DFT results

* MgZrAg (P63/mmc): LAK cell volume V 124.5 Å³, number of formula units Z 2, volume per atom 20.75 Å³
* L10 PdPt (P4/mmm): BLYP cell volume V 32.87 Å³, number of formula units Z 1